Within DFT (r2SCAN), LiCo₃S₄ (space group I4̄2m) is found to have a largest atomic moment of 2.24 μB, a magnetisation of 0.16 T, a size of the spin polarisation at Fermi level of 95 % and a lead of parallel spins over the best other order of -148.2 meV per magnetic atom.

Bi(CO₃)F (space group Amm2) was studied in hybrid DFT (HSE06), where its energy of formation equals -1.6 eV/atom.

Within PBE against the same mixture, rock-salt NbC (space group Fm-3m) (compare: mixture) is found to have an energy in PBE above the mixture of its competing phases of 24 meV per atom.

Within r2SCAN+rVV10, InGa₂Se₃ (space group C2/m) is found to have an energy of formation of -0.7 eV/atom.